formula, space group, case, theory, surface energy σ [J m-2]
(As2)(As4S4), P-4m2, (211) facet, r2SCAN+rVV10, 0.09
Cs2TlBr5, Pnma, "(100) facet, top layer half a layer of Cs, then Cs, 3 Br, 3 Br, half a layer of Cs and Tl", r2SCAN+rVV10, 0.25
BaC2O2N2 (barium cyanate), R-3c, "(10-110) facet, top layer O, then N", DFT (r2SCAN), 0.35
Zr5ZnSb3, P6_3/mcm, "(0001) facet, top layer half a layer of Zr2Zn, then Zr3Sb3", DFT (r2SCAN), 1.50